compound & space group & system & method & remark & result & experiment \\
\hline
VWF6 & R-3 & - & DFT (r2SCAN) & - & largest local moment 2.06 μB; volume magnetization μ$_{0M}$ 0.54 T; absolute value of the spin polarization at E$_F$ 100 %; energy of the lowest non-ferromagnetic order relative to the ferromagnetic state 10 meV per magnetic atom & - \\
monoclinic C4 Ca3 Ir1 & C2/m, No. 12 & no spin & DFT (r2SCAN) & - & volume per atom 16.1 Å³ per atom & - \\
orthorhombic Ag2 Nb3 S6 Te1 & Amm2, No. 38 & - & r2SCAN, from the optical spectrum & - & free-carrier plasma energy 2.08 eV & - \\
trigonal Ba1 Co1 I1 O6 & P312, No. 149 & - & r2SCAN+U & - & calculated band gap E$_g$ 2.87 eV & - \\
MgZn2O3 & I4/mmm & -2.25% uniaxial strain along [001] & DFT-PBEsol & - & lowest zone-center optical phonon frequency (negative if imaginary) 125.8 1/cm; average lattice thermal conductivity at 300 K 11.46 W/(m K); in-plane (⊥ c) lattice thermal conductivity at 300 K 11.86 W/(m K); average lattice thermal conductivity of the isotopically pure crystal at 300 K 11.60 W/(m K) & - \\
SrAg5 & P6/mmm & - & DFT (r2SCAN) & - & density 8.02 g/cm³; energy relative to competing phases -25 meV/atom; atomisation energy per atom 2.87 eV per atom; DOS(E$_F$) 0.38 per eV per atom & density 8.16 g/cm³ (hexagonal) \\
tetragonal Co2 Os1 Ta1 & P4/mmm, No. 123 & - & DFT (r2SCAN) & - & density 15.33 g/cm³; atomisation energy per atom 6.51 eV per atom; DOS(E$_F$) 0.49 per eV per atom & - \\
Pt2TiS6 & P-3m1 & - & r2SCAN+rVV10 & - & volume per atom 19.2 Å³ per atom & - \\
chalcopyrite CuGaTe$_2$ & - & - & r2SCAN with spin-orbit coupling & - & Δ$_{SO}$ (r2SCAN+SOC) 0.560 eV; VBM spin splitting (r2SCAN) 1 meV; Rashba spin-orbit coupling strength at the top of the valence band in r2SCAN 0.10 eV Å; uniaxial share of the spin texture around the valence band maximum, calculated with r2SCAN 50 %; r2SCAN spin splitting at the conduction band minimum 0.000 meV & - \\
Ti2MoCN2 & I4/mmm & - & DFT-PBEsol & - & volume per atom 9.6 Å³ per atom & - \\
hexagonal Br9 Cs3 V2 & P6$_3$/mmc, No. 194 & - & r2SCAN+U & the magnetic order is undecided & largest local moment 1.82 μB; volume magnetization μ$_{0M}$ 0.10 T; energy of the lowest non-ferromagnetic order relative to the ferromagnetic state 0.0 meV per magnetic atom & - \\
alpha-CsCl & - & - & r2SCAN+rVV10 & - & ΔE$_f$ -2.34 eV per atom & formation enthalpy -443.04 kJ/mol, or -2.2959 eV/atom (298 K) \\
orthorhombic I1 O2 Ta1 & Cmcm, No. 63 & - & r2SCAN+D4 & - & volume per atom 19.3 Å³ per atom & - \\
monoclinic ordered Zr$_{0.5}$Ti$_{0.5}$O$_2$ & P2/c, No. 13 & -1% biaxial strain in the (010) plane & BLYP & doubtful: it includes the strain energy of another functional's geometry & E$_{strain}$ 7.787 meV/atom & - \\
rock salt SrSe & Fm$\bar{3}$m, No. 225 & +0.75% uniaxial strain along [001] & DFT-PBEsol & - & VRH Poisson's ratio 0.233; speed of sound (longitudinal, polycrystalline) 4.234 km/s; v$_t$ (polycrystal) 2.500 km/s; elastic-constant Debye temperature T$_D$ 265.7 K & - \\
cubic C3 Ge1 Si4 & P$\bar{4}$3m, No. 215 & - & DFT-PBE & - & volume per atom 12.8 Å³ per atom & - \\
orthorhombic Ca2 Cu1 O3 & Immm, No. 71 & +3.6% shear strain between [001] and [100] & PW91 & - & density of states within about 0.2 eV of the Fermi energy 0.120 states/eV per atom & - \\
triclinic Hg2 I6 Pt1 & P$\bar{1}$, No. 2 & - & hybrid DFT (HSE06) & - & calculated direct band gap 1.98 eV & - \\
monoclinic Br1 Cl1 O2 Sb2 & Pm, No. 6 & - & an independent-particle absorption spectrum (r2SCAN, shifted to HSE06's gap) & by direct transitions alone, 0.14 eV above the indirect gap & photon energy at α = 1 × 10⁴ cm⁻¹ 3.12 eV & - \\
tetragonal S1 Sb1 U1 & P4/nmm, No. 129 & - & DFT-PBE & - & volume per atom 23.3 Å³ per atom & - \\
CsAgCl3 & I4/mmm & - & r2SCAN+rVV10 & - & density 4.29 g/cm³; energy relative to competing phases -41 meV/atom; atomisation energy per atom 2.99 eV per atom; DOS(E$_F$) 0.18 per eV per atom & - \\
trigonal I1 Rh1 Te1 & P3m1, No. 156 & - & rev-vdW-DF2 & - & density 7.25 g/cm³; energy relative to competing phases 25 meV/atom & - \\
CsCl-type RhIn & Pm-3m & - & DFT (LDA) & - & density of states within about 0.2 eV of the Fermi energy 0.560 states/eV per atom; Fermi velocity averaged over the Fermi surface 3.820 10⁵ m/s & - \\
C15 SrIr$_2$ & - & - & PET-OMAD-S (machine-learned potential) & - & volume per atom 18.6 Å³ per atom & - \\